Task: estimate the DFT (r2SCAN) result for SrLaZn2 (space group P4/mmm).
Answer: formation energy per atom -0.24 eV/atom